RuIn3 (P4_2/mnm) was studied in BEEF-vdW, where its unit cell volume (16 atoms) equals 377.6 Å³.
Within PET-OMat-S (machine-learned potential), MoMnP2 (P-3m1) is found to have a unit cell volume (4 atoms) of 54.24 Å³.